| Formula | Space group | System | Method | Remark | Result |
|---|---|---|---|---|---|
| NdN | Fm-3m | electrons | HSE06 | - | (S²σ/τ)_max at T = 300 K 8.4 ×10¹⁰ W/(m K² s); (S²σ/τ)_max at T = 600 K 23 ×10¹⁰ W/(m K² s); (S²σ/τ)_max at T = 900 K 40 ×10¹⁰ W/(m K² s) |
| orthorhombic Ta3NaN5 | Cmcm, #63 | mobile holes (h⁺) | HSE06 with spin–orbit coupling | - | (S²σ/τ)_max at T = 600 K 0.89 ×10¹⁰ W/(m K² s); (S²σ/τ)_max at T = 900 K 1.1 ×10¹⁰ W/(m K² s) |
| tetragonal BeCdTe2 | I-42d, #122 | electrons as charge carriers | r²SCAN with spin–orbit coupling | - | peak thermoelectric power factor per relaxation time at 300 K for a thermopower magnitude of 100 μV/K or more 12 ×10¹⁰ W/(m K² s) |
| cubic TaTl3Se4 | I-43m, #217 | mobile holes (h⁺) | HSE06 with spin–orbit coupling | - | (S²σ/τ)_max at T = 300 K 30 ×10¹⁰ W/(m K² s); (S²σ/τ)_max at T = 600 K 51 ×10¹⁰ W/(m K² s); (S²σ/τ)_max at T = 900 K 65 ×10¹⁰ W/(m K² s) |
| monoclinic Y2LaN3 | C2/m, #12 | mobile holes (h⁺) | HSE06 with spin–orbit coupling | - | peak thermoelectric power factor per relaxation time at 300 K for a thermopower magnitude of 100 μV/K or more 29 ×10¹⁰ W/(m K² s) |
| rhombohedral AlF3 | - | electrons as charge carriers | HSE06 with spin–orbit coupling | - | (S²σ/τ)_max at T = 300 K 3.1 ×10¹⁰ W/(m K² s); (S²σ/τ)_max at T = 600 K 8.7 ×10¹⁰ W/(m K² s); (S²σ/τ)_max at T = 900 K 16 ×10¹⁰ W/(m K² s) |
| MgCdTe2 | R3m | holes | r²SCAN with spin–orbit coupling | - | peak thermoelectric power factor per relaxation time at 300 K for a thermopower magnitude of 100 μV/K or more 6.7 ×10¹⁰ W/(m K² s) |
| tetragonal V3NbO10 | P-4m2, #115 | electrons as charge carriers | HSE06 with spin–orbit coupling | - | (S²σ/τ)_max at T = 300 K 14 ×10¹⁰ W/(m K² s); (S²σ/τ)_max at T = 600 K 26 ×10¹⁰ W/(m K² s); (S²σ/τ)_max at T = 900 K 35 ×10¹⁰ W/(m K² s) |
| rhombohedral BiSb3Te6 | R-3m, #166 | mobile holes (h⁺) | HSE06 with spin–orbit coupling | - | (S²σ/τ)_max at T = 300 K 20 ×10¹⁰ W/(m K² s); (S²σ/τ)_max at T = 600 K 39 ×10¹⁰ W/(m K² s); (S²σ/τ)_max at T = 900 K 51 ×10¹⁰ W/(m K² s) |
| tetragonal BeMgSe2 | I-42d, #122 | electrons as charge carriers | r²SCAN with spin–orbit coupling | - | peak thermoelectric power factor per relaxation time at 300 K for a thermopower magnitude of 100 μV/K or more 2.6 ×10¹⁰ W/(m K² s); peak thermoelectric power factor per relaxation time at 600 K for a thermopower magnitude of 100 μV/K or more 7.9 ×10¹⁰ W/(m K² s); peak thermoelectric power factor per relaxation time at 900 K for a thermopower magnitude of 100 μV/K or more 39 ×10¹⁰ W/(m K² s) |
| Sn2OF5 | C2/m | electrons | r²SCAN with spin–orbit coupling | - | (S²σ/τ)_max at T = 300 K 2.9 ×10¹⁰ W/(m K² s); (S²σ/τ)_max at T = 600 K 8.0 ×10¹⁰ W/(m K² s); (S²σ/τ)_max at T = 900 K 14 ×10¹⁰ W/(m K² s) |
| hexagonal AgCaAs | P-62m, #189 | electrons as charge carriers | HSE06 with spin–orbit coupling | - | (S²σ/τ)_max at T = 300 K 1.9 ×10¹⁰ W/(m K² s); (S²σ/τ)_max at T = 600 K 2.5 ×10¹⁰ W/(m K² s); (S²σ/τ)_max at T = 900 K 6.8 ×10¹⁰ W/(m K² s) |
| BiCuSnS4 | Imma | electrons | r²SCAN with spin–orbit coupling | The undoped crystal's own electrons and holes change the coefficient by 10 μV/K or more up to 10¹⁹ per cm³ at 300 K, up to 10²⁰ at 600 K and up to 10²⁰ at 900 K, and the second set's often at heavier doping and lower temperature too. Those values hang on the overlap, and on giving electrons and holes the same relaxation time. r2SCAN can close a real gap. HSE06 gives these bands a gap of 0.29 eV | peak thermoelectric power factor per relaxation time at 900 K for a thermopower magnitude of 100 μV/K or more 20 ×10¹⁰ W/(m K² s) |
| rhombohedral InNaSe2 | R-3m, #166 | electrons as charge carriers | HSE06 with spin–orbit coupling | - | (S²σ/τ)_max at T = 300 K 8.3 ×10¹⁰ W/(m K² s); (S²σ/τ)_max at T = 600 K 25 ×10¹⁰ W/(m K² s); (S²σ/τ)_max at T = 900 K 46 ×10¹⁰ W/(m K² s) |
| hexagonal Sb2Te | - | mobile holes (h⁺) | r²SCAN with spin–orbit coupling | The undoped crystal's own electrons and holes change the coefficient by 10 μV/K or more up to 10¹⁹ per cm³ at 300 K, up to 10²⁰ at 600 K and up to 10²⁰ at 900 K, and the second set's often at heavier doping and lower temperature too. Those values, of which some even have their sign reversed, hang on the gap, and on giving electrons and holes the same relaxation time. r2SCAN usually makes a gap too narrow | (S²σ/τ)_max at T = 300 K 14 ×10¹⁰ W/(m K² s); (S²σ/τ)_max at T = 600 K 25 ×10¹⁰ W/(m K² s); (S²σ/τ)_max at T = 900 K 26 ×10¹⁰ W/(m K² s) |
| orthorhombic VSc3O7 | C2221, #20 | electrons as charge carriers | HSE06 with spin–orbit coupling | - | (S²σ/τ)_max at T = 300 K 8.9 ×10¹⁰ W/(m K² s); (S²σ/τ)_max at T = 600 K 20 ×10¹⁰ W/(m K² s); (S²σ/τ)_max at T = 900 K 27 ×10¹⁰ W/(m K² s) |